Simulation summary

Formula & Symmetry & Case & Method & Remark & Result \\
\hline
Fe$_{2}$As$_{3}$S & Pm & - & DFT-r2SCAN & - & electrons per atom (filled shells, S 3p) 4.4; band centre from the Fermi level (filled shells, S 3p) -4.67 eV \\
ZrAs$_{2}$O$_{7}$ & C2/c & - & DFT-r2SCAN & - & electron mass (at 3° from [10−1]) 0.60 m_e; electron mass (at 15° from [101]) 0.95 m_e; electron mass (along b) 1.4 m_e \\
Sr$_{3}$UO$_{6}$ & P2$_{1}$/c & - & DFT-r2SCAN & - & nearest neighbours (U–O) 2.07 Å; nearest neighbours (Sr–O) 2.44 Å \\
cubic VFeSb(1 1 0) surface & - & VFeSb-terminated, with VFeSb beneath & DFT-r2SCAN & - & tensile surface stress averaged over directions 0.1 N/m \\
Ti$_{2}$CrCN$_{2}$ & Immm & - & DFT-PBEsol & - & density of states within about 0.4 eV of the Fermi level 0.439 states/eV per atom; spin polarisation near the Fermi level 17.95 %; largest spin moment on one atom 1.773 μB \\
Na$_{3}$Ca$_{3}$AlAs$_{4}$ & P6$_{3}$mc & - & r2SCAN+rVV10 & - & nearest neighbours (Al–As) 2.45 Å; nearest neighbours (Na–As) 2.84 Å; nearest neighbours (Ca–As) 3.02 Å \\
cubic perovskite BaPuO$_{3}$ & - & - & HISS & doubtful & theoretical band gap 4.0 eV \\
B2 NiHf & Pm-3m & - & DFT-HSE06 & doubtful: it includes the strain energy of another functional's geometry & energy relative to the P31m structure 17.05 meV/atom \\